r2SCAN with HSE06 band edges gives a Zr atom occupying a Tb lattice site in Tb₂Ti₂O₅S₂ (I4/mmm) (optimal growth conditions for forming the defect) a formation energy (charge +1, Fermi level at VBM) of -1.28 eV and a formation energy (charge 0, Fermi level at VBM) of 0.60 eV.